Computed values

## Rb2NaTlBr6 (P2_1/c, monoclinic)
r2SCAN+rVV10 results
Vzz(Rb): 1.17 ×10²¹ V/m²
Rb quadrupolar asymmetry parameter ηQ: 0.91
abs(CQ) for Rb: 3.77 MHz
highest nuclear quadrupole resonance frequency of rubidium: 2.13 MHz
Vzz(Na): -0.147 ×10²¹ V/m²
Na quadrupolar asymmetry parameter ηQ: 0.66